Simulation summary

When YAu3Al3 [P21/m] is calculated with r2SCAN, the Y 4d orbital occupancy per atom is 2.3, the centroid of the occupied Y 4d PDOS (EF = 0) is -2.65 eV, the Au 5d orbital occupancy per atom is 9.6, the centroid of the occupied Au 5d PDOS (EF = 0) is -5.47 eV, the Al 3p orbital occupancy per atom is 2.3 and the centroid of the occupied Al 3p PDOS (EF = 0) is -3.72 eV.
We ran r2SCAN on YNiRuB2 [#119] and found that its Y 4d orbital occupancy per atom is 1.9, its centroid of the occupied Y 4d PDOS (EF = 0) is -3.23 eV, its Ni 3d orbital occupancy per atom is 8.7, its centroid of the occupied Ni 3d PDOS (EF = 0) is -2.78 eV, its Ru 4d orbital occupancy per atom is 7.3 and its centroid of the occupied Ru 4d PDOS (EF = 0) is -3.51 eV.
We ran r2SCAN on BaAgIn2 [#160] and found that its Ba 5p orbital occupancy per atom is 6.0, its centroid of the occupied Ba 5p PDOS (EF = 0) is -14.04 eV, its Ag 4d orbital occupancy per atom is 9.8, its centroid of the occupied Ag 4d PDOS (EF = 0) is -5.11 eV, its In 5s orbital occupancy per atom is 1.4 and its centroid of the occupied In 5s PDOS (EF = 0) is -5.15 eV.
We ran r2SCAN on RbK2GdV2O8 [P-3m1] and found that its Rb 4p orbital occupancy per atom is 6.0, its VBM-referenced center of mass of the occupied Rb 4p partial DOS is -8.51 eV, its K 3p orbital occupancy per atom is 6.0, its VBM-referenced center of mass of the occupied K 3p partial DOS is -11.51 eV, its Gd 5d orbital occupancy per atom is 1.2 and its VBM-referenced center of mass of the occupied Gd 5d partial DOS is -2.48 eV.
We ran r2SCAN on TlRu(SO4)2 [#12] and found that its S 3p orbital occupancy per atom is 1.2, its VBM-referenced center of mass of the occupied S 3p partial DOS is -8.25 eV, its O 2p orbital occupancy per atom is 4.8 and its VBM-referenced center of mass of the occupied O 2p partial DOS is -5.09 eV.
We ran r2SCAN on Sr2Au5Ga4 [Fmmm] and found that its Au 5d orbital occupancy per atom is 9.6, its centroid of the occupied Au 5d PDOS (EF = 0) is -5.08 eV, its Ga 4s orbital occupancy per atom is 1.4, its centroid of the occupied Ga 4s PDOS (EF = 0) is -6.57 eV, its Ga 4p orbital occupancy per atom is 2.5 and its centroid of the occupied Ga 4p PDOS (EF = 0) is -3.35 eV.
We ran r2SCAN on BaPd2InSn [P4/nmm] and found that its Ba 5p orbital occupancy per atom is 6.0, its centroid of the occupied Ba 5p PDOS (EF = 0) is -13.57 eV, its Pd 4d orbital occupancy per atom is 9.4, its centroid of the occupied Pd 4d PDOS (EF = 0) is -3.05 eV, its In 5s orbital occupancy per atom is 1.3 and its centroid of the occupied In 5s PDOS (EF = 0) is -5.39 eV.
We ran r2SCAN+rVV10 on La3CoTe [#176] and found that its La 5d orbital occupancy per atom is 2.4, its centroid of the occupied La 5d PDOS (EF = 0) is -1.88 eV, its La 4f orbital occupancy per atom is 0.2, its centroid of the occupied La 4f PDOS (EF = 0) is -1.48 eV, its Co 3d orbital occupancy per atom is 7.8 and its centroid of the occupied Co 3d PDOS (EF = 0) is -2.14 eV.
When CdReO4Cl [#12] is calculated with r2SCAN, the Cd 4d orbital occupancy per atom is 9.9, the VBM-referenced center of mass of the occupied Cd 4d partial DOS is -6.31 eV, the Re 5d orbital occupancy per atom is 3.8, the VBM-referenced center of mass of the occupied Re 5d partial DOS is -5.09 eV, the O 2p orbital occupancy per atom is 4.8 and the VBM-referenced center of mass of the occupied O 2p partial DOS is -3.00 eV.
When YIr2PdB [#123] is calculated with r2SCAN, the B 2p orbital occupancy per atom is 2.6 and the centroid of the occupied B 2p PDOS (EF = 0) is -5.16 eV.
We ran r2SCAN on IrGaB [#63] and found that its B 2p orbital occupancy per atom is 2.4 and its centroid of the occupied B 2p PDOS (EF = 0) is -6.30 eV.
We ran r2SCAN on RbHg2InF8 [#2] and found that its Rb 4p orbital occupancy per atom is 6.0, its VBM-referenced center of mass of the occupied Rb 4p partial DOS is -7.14 eV, its Hg 5d orbital occupancy per atom is 9.9, its VBM-referenced center of mass of the occupied Hg 5d partial DOS is -3.98 eV, its In 5s orbital occupancy per atom is 0.4 and its VBM-referenced center of mass of the occupied In 5s partial DOS is -4.82 eV.
When WFeSi [#62] is calculated with r2SCAN, the W 5d orbital occupancy per atom is 5.2, the centroid of the occupied W 5d PDOS (EF = 0) is -3.40 eV, the Fe 3d orbital occupancy per atom is 6.9, the centroid of the occupied Fe 3d PDOS (EF = 0) is -2.89 eV, the Si 3p orbital occupancy per atom is 3.0 and the centroid of the occupied Si 3p PDOS (EF = 0) is -4.91 eV.
We ran r2SCAN on YFe2AlC [#63] and found that its Y 4d orbital occupancy per atom is 2.1, its Fe 3d orbital occupancy per atom is 6.8, its centroid of the occupied Fe 3d PDOS (EF = 0) is -2.38 eV, its Al 3p orbital occupancy per atom is 2.4, its centroid of the occupied Al 3p PDOS (EF = 0) is -2.67 eV and its C 2p orbital occupancy per atom is 3.3.
When In2AlCrSe6 [#15] is calculated with r2SCAN, the Se 4p orbital occupancy per atom is 4.6 and the VBM-referenced center of mass of the occupied Se 4p partial DOS is -2.70 eV.
When francium peroxide (Fr2O2) [#71] is calculated with r2SCAN+rVV10, the O 2p orbital occupancy per atom is 4.7 and the VBM-referenced center of mass of the occupied O 2p partial DOS is -2.82 eV.
When LiRaP [#62] is calculated with r2SCAN+rVV10, the P 3p orbital occupancy per atom is 4.9 and the VBM-referenced center of mass of the occupied P 3p partial DOS is -1.00 eV.
When K3Ru2O6 [#146] is calculated with r2SCAN, the K 3p orbital occupancy per atom is 5.9, the VBM-referenced center of mass of the occupied K 3p partial DOS is -13.29 eV, the Ru 4d orbital occupancy per atom is 5.8, the VBM-referenced center of mass of the occupied Ru 4d partial DOS is -4.01 eV, the O 2p orbital occupancy per atom is 4.9 and the VBM-referenced center of mass of the occupied O 2p partial DOS is -3.60 eV.
When C13H12N4O [#4] is calculated with r2SCAN+rVV10, the C 2p orbital occupancy per atom is 2.7, the VBM-referenced center of mass of the occupied C 2p partial DOS is -5.02 eV, the H 1s orbital occupancy per atom is 0.7, the VBM-referenced center of mass of the occupied H 1s partial DOS is -5.75 eV, the O 2p orbital occupancy per atom is 4.3 and the VBM-referenced center of mass of the occupied O 2p partial DOS is -6.26 eV.
We ran r2SCAN on RhTaO4 [#65] and found that its Rh 4d orbital occupancy per atom is 7.2, its centroid of the occupied Rh 4d PDOS (EF = 0) is -2.81 eV, its Ta 5d orbital occupancy per atom is 2.3, its centroid of the occupied Ta 5d PDOS (EF = 0) is -6.09 eV, its O 2p orbital occupancy per atom is 4.9 and its centroid of the occupied O 2p PDOS (EF = 0) is -5.03 eV.
When La8Bi5Te [#82] is calculated with r2SCAN+rVV10, the Bi 6p orbital occupancy per atom is 3.6, the centroid of the occupied Bi 6p PDOS (EF = 0) is -2.49 eV, the Te 5s orbital occupancy per atom is 1.6, the centroid of the occupied Te 5s PDOS (EF = 0) is -12.15 eV, the Te 5p orbital occupancy per atom is 4.3 and the centroid of the occupied Te 5p PDOS (EF = 0) is -4.05 eV.
When Mg30AlVO32 [#123] is calculated with r2SCAN+U, the Al 3p orbital occupancy per atom is 0.7, the centroid of the occupied Al 3p PDOS (EF = 0) is -10.22 eV, the V 3d orbital occupancy per atom is 3.6, the centroid of the occupied V 3d PDOS (EF = 0) is -4.67 eV, the O 2p orbital occupancy per atom is 5.5 and the centroid of the occupied O 2p PDOS (EF = 0) is -8.43 eV.
We ran r2SCAN+rVV10 on FrPaAs2 [#166] and found that its Pa 6d orbital occupancy per atom is 2.8, its Pa 5f orbital occupancy per atom is 1.6, its VBM-referenced center of mass of the occupied Pa 5f partial DOS is -0.53 eV, its As 4s orbital occupancy per atom is 1.5, its VBM-referenced center of mass of the occupied As 4s partial DOS is -9.28 eV and its As 4p orbital occupancy per atom is 3.7.
When RbAuPSe2S [#12] is calculated with r2SCAN+rVV10, the Rb 4p orbital occupancy per atom is 6.0, the VBM-referenced center of mass of the occupied Rb 4p partial DOS is -10.47 eV, the Au 5d orbital occupancy per atom is 9.6, the VBM-referenced center of mass of the occupied Au 5d partial DOS is -3.16 eV, the P 3p orbital occupancy per atom is 3.0 and the Se 4p orbital occupancy per atom is 4.5.
When La3Mg2Sn4 [#12] is calculated with r2SCAN, the Sn 5p orbital occupancy per atom is 3.2 and the centroid of the occupied Sn 5p PDOS (EF = 0) is -2.28 eV.
We ran r2SCAN on BaLaRh2N2 [#115] and found that its Rh 4d orbital occupancy per atom is 7.9, its centroid of the occupied Rh 4d PDOS (EF = 0) is -2.43 eV, its N 2p orbital occupancy per atom is 4.0 and its centroid of the occupied N 2p PDOS (EF = 0) is -4.18 eV.
When Sr5La3Mn4W4O24 [#1] is calculated with r2SCAN+U, the La 5d orbital occupancy per atom is 1.2, the VBM-referenced center of mass of the occupied La 5d partial DOS is -4.82 eV, the La 4f orbital occupancy per atom is 0.2, the VBM-referenced center of mass of the occupied La 4f partial DOS is -3.78 eV, the Mn 3d orbital occupancy per atom is 5.2 and the VBM-referenced center of mass of the occupied Mn 3d partial DOS is -3.19 eV.
We ran r2SCAN on Zr2NiGeSi [#12] and found that its Ge 4p orbital occupancy per atom is 3.0, its centroid of the occupied Ge 4p PDOS (EF = 0) is -3.33 eV, its Si 3p orbital occupancy per atom is 3.1 and its centroid of the occupied Si 3p PDOS (EF = 0) is -3.76 eV.
When La3Te4O10Cl5 [#2] is calculated with r2SCAN, the La 5d orbital occupancy per atom is 1.1, the VBM-referenced center of mass of the occupied La 5d partial DOS is -2.65 eV, the La 4f orbital occupancy per atom is 0.2, the VBM-referenced center of mass of the occupied La 4f partial DOS is -1.72 eV, the Te 5s orbital occupancy per atom is 1.4 and the VBM-referenced center of mass of the occupied Te 5s partial DOS is -8.19 eV.
When Nb4CoAs [#124] is calculated with r2SCAN, the Nb 4d orbital occupancy per atom is 4.3, the centroid of the occupied Nb 4d PDOS (EF = 0) is -2.17 eV, the Co 3d orbital occupancy per atom is 7.8, the centroid of the occupied Co 3d PDOS (EF = 0) is -2.32 eV, the As 4s orbital occupancy per atom is 1.5 and the centroid of the occupied As 4s PDOS (EF = 0) is -12.48 eV.
When C32H22As2N4O2 [#2] is calculated with r2SCAN+rVV10, the C 2p orbital occupancy per atom is 2.9, the VBM-referenced center of mass of the occupied C 2p partial DOS is -4.47 eV, the H 1s orbital occupancy per atom is 0.7, the VBM-referenced center of mass of the occupied H 1s partial DOS is -5.53 eV, the As 4s orbital occupancy per atom is 0.9 and the VBM-referenced center of mass of the occupied As 4s partial DOS is -10.57 eV.
We ran r2SCAN on Mn2TiGa [#123] and found that its Ga 4p orbital occupancy per atom is 2.7 and its centroid of the occupied Ga 4p PDOS (EF = 0) is -3.28 eV.